Computed values

pyrochlore Lu2Ti2O7 in Fd-3m by PET-MAD-S 1.6 (machine-learned potential) -> cell volume 998.1 Å³, number of formula units Z 8
Ca27PdC27Se8 in P-6m2 by B3LYP -> unit cell volume 1229 Å³, number of formula units Z 1
Cd5BeS3Te3 in Cm by r²SCAN -> unit cell volume 665.0 Å³, number of atoms in the cell 24
V6B3C in Amm2 by PBEsol -> cell volume V (20 atoms) 188.1 Å³, volume per atom 9.403 Å³
NpMgPd6 in P4/mmm by r²SCAN -> cell volume V (Z = 1) 131.0 Å³, volume per atom 16.38 Å³
LaCoInGa in Cmmm by MACE-MPA-0 (machine-learned potential) -> unit cell volume (Z = 4) 352.7 Å³
BiSeBr in P6_3mc by LDA -> unit cell volume 176.8 Å³, number of atoms in the cell 6
CO2 in C2/c by LDA -> cell volume 178.5 Å³, number of formula units Z 8, volume per atom 7.437 Å³
Tl2Ti2O7 in Fd-3m by HSE06 -> unit-cell volume (Z = 8) 1024 Å³
rock-salt RbH in Fm-3m by r²SCAN -> cell volume V (Z = 4) 213.7 Å³, volume per atom 26.72 Å³
SiO2 in C2 by non-SCC DFTB (tight binding) -> unit cell volume 388.9 Å³, number of formula units Z 8
Cs2PdBr4 in P4/mmm by r²SCAN+rVV10 -> unit cell volume (Z = 1) 285.0 Å³, volume per atom 40.72 Å³